Calculated properties

PtPdFe₂Te₈ (space group C2/m, No. 12) by v2-sregTM -> DOS within ~0.4 eV of E_F 0.531 states/eV per atom, spin polarisation near the Fermi level -28.65 %, maximum atom-resolved spin moment 1.116 μ_B
Ti2W2AlC3 (space group P-6m2) by rVV10 -> DOS within ~0.4 eV of E_F 0.517 states/eV per atom
Zn₆Ni₃Rh₂Co (space group Immm, No. 71) by DFT-PBEsol -> DOS within ~0.4 eV of E_F 0.579 states/eV per atom, polycrystalline shear modulus in the Voigt-Reuss-Hill approximation 72.47 GPa, VRH-averaged elastic modulus E 192.2 GPa, highest zone-center phonon frequency of the computed cell 271.8 1/cm, mixing energy relative to RhNiZn₂ and CoNiZn₂ in the Fm3̄m structure 3.364 meV atom⁻¹, Poisson's ratio (Hill) 0.326
Mo₃TiS₄Te₄ (space group P3m1, No. 156), +1% strain applied along the [112̄0] axis by DFT (LDA) -> DOS within ~0.4 eV of E_F 0.321 states/eV per atom
Al₁₁RhLa (space group P1̄, No. 2), neutral rhodium self-interstitial, 26-atom supercell by r2SCAN+rVV10 -> DOS within ~0.4 eV of E_F 0.361 states/eV per atom
Pt (space group Fm-3m), Bi substituting for Pt, 1 in 27 by DFT-PBEsol -> DOS within ~0.4 eV of E_F 1.372 states/eV per atom
Ni₆PtPdCo₄ (space group P3m1, No. 156), superlattice with 1/1 periodicity by DFT (LDA) -> DOS within ~0.4 eV of E_F 1.320 states/eV per atom, spin polarisation near the Fermi level -62.15 %, maximum atom-resolved spin moment 1.745 μ_B
Ga₄YLaCa₂Si₄ (space group C2/m, No. 12) by SOGGA11 -> DOS within ~0.4 eV of E_F 0.357 states/eV per atom